Computed values

r2SCAN+rVV10 shifted to the HSE06 gap run on PSe4Y (P-1) finished: refractive index at long wavelengths = 2.53, electronic permittivity = 6.40, refractive index at 589 nm = 2.76, birefringence at long wavelengths = 0.202, birefringence at 589 nm = 0.250, onset of direct absorption at 1 per μm = 2.45 eV
r2SCAN+rVV10 run on (201)-oriented As2Ni4Zr surface (P42/mnm) finished: work function = 4.5 eV
r2SCAN meta-GGA run on wurtzite AsIn, [11-20] axis strained by +2%, remaining dimensions unchanged finished: lowest optical phonon at the zone centre (negative if imaginary) = 42.82 cm⁻¹
r2SCAN+rVV10 run on SrBr2 (Pnma), (101) surface, ending in half a plane of Br over Sr finished: surface energy = 0.2 J/m2
MACE-MPA-0 (machine-learned potential) run on RhPtNiAl3 (P3m1) finished: elastic constant C44 = 33.44 GPa, Poisson's ratio (Hill average) = 0.416, longitudinal speed of sound in a polycrystal = 5.027 km/s, transverse speed of sound in a polycrystal = 1.901 km/s, elastic Debye temperature = 269.7 K
r2SCAN meta-GGA run on Al2Ge3Y2 (C2/m) finished: permittivity at 633 nm (ε1) = 8.7, permittivity at 633 nm (ε2) = 20
r2SCAN+rVV10 with HSE06 band edges run on CrN(100) deposited on monoclinic Ga2O3(100) finished: valence offset (film less substrate) = 3.14 eV, conduction offset (film less substrate) = 0.592 eV
r2SCAN+rVV10 run on C11H21N3 (Cc) finished: electron mass (at 3° from a) = 1.1 m_e, electron mass (along b) = 1.5 m_e, electron mass (at 3° from the normal to the ab plane) = 1.7 m_e
r2SCAN with HSE06 band edges run on double perovskite MgMoO6Sr2 (I4/m), Li-on-Sr substitution (Li(Sr)), at the chemical potential limit most favorable to the defect (remark: further charges may be stable) finished: formation energy with Fermi level at valence band top (charge +1) = 1.72 eV, formation energy with Fermi level at valence band top (charge -1) = 3.44 eV
DFT (PBEsol) run on MgPd3Ti2 (P4/mmm), constrained to the MgSc2Pd3 lattice finished: magnetic moment = 0.2 μB/atom
r2SCAN meta-GGA run on AgCa6Pt2 (Immm) finished: states at the Fermi level per eV per atom of its element (Ca 3d) = 0.43, states at the Fermi level per eV per atom of its element (Pt 5d) = 0.12, states at the Fermi level per eV per atom of its element (Ag 4d) = 0.039
r2SCAN meta-GGA run on InNb16O80V15 (Cm) finished: density = 3.25 g/cm³, energy above competing phases = 40 meV/atom, cohesive energy = 6.24 eV/atom, states at Fermi level = 0.10 per eV per atom